[r²SCAN+rVV10] Te8S (C2): unit cell volume (Z = 2) = 601.2 Å³, volume per atom = 33.40 Å³
[PBEsol] Sc3Ag3VS8 (R-3m): unit cell volume (hexagonal axes) = 861.7 Å³, number of formula units Z = 3, volume per atom = 19.15 Å³
[PBE+D3(BJ)] TaMoS4 (P-6m2): conventional cell volume (Z = 1) = 108.2 Å³
[PBE] Al2CS (R-3m): unit cell volume (hexagonal axes, 12 atoms) = 147.0 Å³, volume per atom = 12.25 Å³
[r²SCAN] GeMgO5Si (C2/c): unit-cell volume (32 atoms) = 340.2 Å³, volume per atom = 10.63 Å³
[rev-vdW-DF2] ZrTiCl2 (P3m1): conventional cell volume = 81.28 Å³, number of formula units Z = 1, volume per atom = 20.32 Å³
[PBEsol] B4AlPSb4 (R3m): cell volume (hexagonal axes, Z = 3) = 547.4 Å³
[PBEsol] CdNbNi (F-43m): unit cell volume = 206.5 Å³, number of atoms in the cell = 12
[MACE-MPA-0+D3(BJ) (machine-learned potential)] ordered Hf0.5Ti0.5O2 (C2): volume of the conventional unit cell (12 atoms) = 154.5 Å³
[PBEsol] GeSi2 (Imm2): unit cell volume (Z = 4) = 250.0 Å³
[PBEsol] SrZnOS (Cmcm): volume of the unit cell (16 atoms) = 273.9 Å³
[MACE-MPA-0 (machine-learned potential)] AlBeInSe2Te2 (C2): unit cell volume = 395.2 Å³, number of atoms in the cell = 14
[PBE+U] F2Mn2O3Rb2 (C2/m): volume of the conventional unit cell (Z = 4) = 717.5 Å³
[PBEsol+U] CeCuSi (P63/mmc): unit cell volume (Z = 2) = 114.4 Å³
[PET-OMat-S (machine-learned potential)] B4InMn2W (Pmmm): unit cell volume = 80.61 Å³, number of formula units Z = 1
[PBEsol] Au2MgYZn2 (P-3m1): unit cell volume = 110.7 Å³, number of formula units Z = 1, volume per atom = 18.45 Å³
[r²SCAN+rVV10] As2MgZn2 (P-3m1): unit cell volume (Z = 1) = 93.90 Å³
[r²SCAN+rVV10] In2MgPo4 (I-42m): unit cell volume (14 atoms) = 527.2 Å³
[PET-OMat-S+D3(BJ) (machine-learned potential)] rock-salt ClK (Fm-3m): cell volume (8 atoms) = 245.7 Å³
[PET-OMAD-S (machine-learned potential)] AgCl6Cs2In double perovskite (Fm-3m): unit cell volume (40 atoms) = 1119 Å³
[r²SCAN] rock-salt OY: conventional cell volume = 110.3 Å³, number of formula units Z = 4, volume per atom = 13.79 Å³
[PET-OMat-S (machine-learned potential)] CoO6Sr2W (Fm-3m): unit cell volume (40 atoms) = 518.0 Å³, volume per atom = 12.95 Å³
[r²SCAN] LaMn3O12Ti4 (Im-3): unit cell volume (Z = 2) = 432.8 Å³
[r²SCAN] Cu2Mg4Zn3 (C2/m): unit cell volume (18 atoms) = 301.5 Å³